Au2CaHf (P4/mmm) / r2SCAN+rVV10 / formation energy: -0.6 eV/atom
Bi2S4Zn (Fd-3m) / r2SCAN+rVV10 / formation energy: -0.5 eV/atom
Cd4InO5 (I4/m) / DFT-PBEsol / formation energy: -1.1 eV/atom
Ga3Mg3NiPd2 (P-62m) / DFT-r2SCAN / formation energy: -0.5 eV/atom
CoO (Pm-3n) / r2SCAN+U / formation energy: -1.1 eV/atom; vs experimental value: CoO (cubic, Fm-3m): formation enthalpy = -239.3 kJ/mol (298 K)
AsGe2Te3 (Immm) / r2SCAN+rVV10 / formation energy: 0.1 eV/atom
Cl4Cs2I2Re (I4/mmm) / r2SCAN+rVV10 / formation energy: -1.4 eV/atom
F2La3NbO4Se2 (Pnma) / DFT-r2SCAN / formation energy: -3.4 eV/atom
TlIn2GaF6 (R-3) / DFT-r2SCAN / formation energy: -2.3 eV/atom
Ru2Y3Zn4 (C2/m) / DFT-r2SCAN / formation energy: -0.3 eV/atom
Cu9InSn2 (P-6m2) / DFT-r2SCAN (remark: doubtful: it includes the strain energy of another functional's geometry) / formation energy: 0.3 eV/atom
Na2O4U (P2/m) / r2SCAN+rVV10 / formation energy: -2.8 eV/atom; vs experimental value: Na2O4U (β): formation enthalpy = -1884.6 kJ/mol (298.15 K, solution calorimetry)